HfRh3Si2 [C2/m] by r2SCAN meta-GGA → avg. Bader vol. (Hf) 13.8 Å3, avg. Bader vol. (Rh) 17.8 Å3, avg. Bader vol. (Si) 11.2 Å3
Zr5Rh3 intermetallic [P63/mcm] by r2SCAN meta-GGA → bulk modulus K 150 GPa